DFT results

Calculations on the (21-31) facet of Ti6Mo2Ge in R-3 with r2SCAN meta-GGA yield a surface energy of 2.07 J m⁻². With r2SCAN meta-GGA, we obtain for the (021) facet of Mn3Ir in Cmcm a surface energy of 2.04 J m⁻². With r2SCAN meta-GGA, we obtain for the (100) facet of Ga2TeSe2 in I4_1md a surface energy of 0.49 J m⁻². With r2SCAN+rVV10, we obtain for the (111) facet of Ba2CeS4 in Pbam a surface energy of 0.66 J m⁻².